Computed values

tantalum carbide (TaC) [P6$_{3}$/mmc, no. 194] by r²SCAN => total magnetic moment 0.00 μB/formula unit
lithium hexafluoromanganate(IV) (Li$_{2}$MnF$_{6}$) [P-3m1, no. 164] by r2SCAN+U => magnetic moment per formula unit 3.00 μB
Fe2Pt3 [Fdd2] by r²SCAN => magnetic moment 7.77 μB per formula unit
Sr$_{2}$MnV$_{2}$O$_{9}$ [P2$_{1}$, no. 4] by PBE+U (remark: another spin order may be lower) => total magnetic moment 3.00 μB/formula unit
U2SbN2 [P-3m1] by LDA (remark: another spin order may be lower) => net magnetic moment 2.64 μB per formula unit
Fe$_{6}$GaSi [P4/mmm, no. 123] by LDA => total magnetic moment per formula unit 10.71 μB
MgCdIn$_{4}$Se$_{8}$ [F-43m, no. 216] by r²SCAN => total spin moment 0.00 μB/formula unit
iron pyroborate (Fe$_{2}$B$_{2}$O$_{5}$) [P-1, no. 2] by r2SCAN+D3 (remark: D3 may have made this false; in its own antiferromagnetic order) => magnetic moment 0.00 μB/formula unit
copper(I) perrhenate (CuReO$_{4}$) [Cmcm, no. 63] by HSE06 => total spin moment per formula unit 0.00 μB
Ni3AsO6 [P2/m] by r2SCAN+U => net magnetic moment 1.0 μB per formula unit
Zr$_{3}$FeAl$_{3}$Ge$_{2}$ [P-62m, no. 189] by r²SCAN => net moment 0.00 μB/formula unit
Ra2RhH4 [I4/mmm] by PBEsol => magnetic moment 0.00 μB/formula unit